Simulation summary

formula; space group; functional; magnetic moment per atom [Bohr magnetons per atom]
Cs2PbPdCl6; Fm-3m; r²SCAN+rVV10; 0.00